Computed values

formula & functional & work of separation per unit area [J/m²] & minimum interfacial distance [Å] & interface dipole Δ [eV] \\
\hline
SiO2(101) (P4_12_12) deposited on trigonal HfSe2(0001) & r2SCAN+rVV10 & 0.97 & 1.94 & 1.87 \\